BeZn4S5 (space group No. 119)
functional: DFT-PBEsol
unit cell volume: 362.9 Å³
number of atoms in the cell: 20

HfSnS4 (space group Pc)
functional: MACE-MPA-0 (machine-learned potential)
unit-cell volume (Z = 2): 246.6 Å³